DFT results

formula; symmetry; method; cell volume V [Å³]; number of formula units Z
monoclinic CdHgZn6Te8 (cadmium mercury zinc telluride); Cm, no. 8; Stillinger-Weber (force field); 949.1; 2